First-principles data

We ran PBEsol on Y2Sc4SiS5 in C2/m and found that its unit-cell volume (Z = 2) is 450.0 Å³ and its volume per atom is 18.75 Å³.
When Pb3S2Se in #139 is calculated with PBE, the unit-cell volume is 337.4 Å³ and the number of atoms in the cell is 12.
When MoSi in #62 is calculated with PBEsol, the unit-cell volume (Z = 4) is 118.1 Å³ and the volume per atom is 14.76 Å³.
We ran SevenNet-l3i5+D3(BJ) (machine-learned potential) on AgKO2 in #15 and found that its unit-cell volume (Z = 4) is 314.0 Å³.
When Ag3Ni2Y3 in #189 is calculated with MACE-MPA-0 (machine-learned potential), the unit-cell volume is 166.6 Å³ and the number of atoms in the cell is 8.
When Cu2Tl3Br4Cl2 in #139 is calculated with r2SCAN+rVV10, the unit-cell volume (Z = 2) is 625.2 Å³.
When Ir2SrBa in #38 is calculated with r²SCAN, the unit-cell volume is 236.0 Å³ and the number of atoms in the cell is 8.
We ran MACE-MPA-0 (machine-learned potential) on Ga4LuY3 in #8 and found that its unit-cell volume is 379.6 Å³ and its number of atoms in the cell is 16.